Q: What does PBEsol, Reuss's bound at 300 K give for CoNiSi₄ (R-3m)?
A: The PBEsol Reuss bulk modulus KR at 300 K is 173.6 GPa.